{"compound": "ScAuO₂", "space_group": "R3̄m", "method": "DFT (r2SCAN)", "lowest zone-center optical phonon frequency (negative if imaginary) [cm^-1]": 112.4, "basal-plane linear expansion coefficient α⊥ at room temperature [ppm/°C]": 8.427, "linear thermal expansivity along c at room temperature [ppm/°C]": -0.286, "constant-pressure heat capacity (Cp) at room temperature [J/(mol K)]": 80.32, "entropy at 298.15 K [J/(mol K)]": 96.24}